Computed values

| crystal | space group | system | theory | average volume per atom [Å³ per atom] |
|---|---|---|---|---|
| Ti-Zn-Al compound TiZnAl6 | P4/mmm | - | r2SCAN meta-GGA | 15.8 |
| tin silicide SnSi3 | P-4m2 | P = 2 GPa | r2SCAN meta-GGA | 22.8 |